optB88-vdW predicts that Ta₃NbW₄ [Pmmm] has a unit cell volume of 136.4 Å³, a number of formula units Z of 1 and a volume per atom of 17.06 Å³.

r2SCAN+rVV10 gives 1T-CrTe₂ a unit cell volume (3 atoms) of 77.97 Å³.